Simulation summary

Formula	Space group	Case	Theory	First phononic band gap edge ratio ω_top/ω_bottom from HSE06 (1 when there is no gap)	HSE06 zero-point energy [meV/atom]	Phonon entropy at 298 K calculated with the HSE06 hybrid functional [J/(mol K)]	HSE06 harmonic constant-volume heat capacity CV at 298 K [J/(mol K)]	Average vibrational frequency of Np (HSE06) [cm^-1]	Np mean force constant ⟨F⟩ from HSE06 [N/m]
NpBa₂LiO₆	I4/m, #87	element: Np	harmonic phonons in HSE06 (as a correction to r2SCAN's)	1.03	50.2	277	209	183	920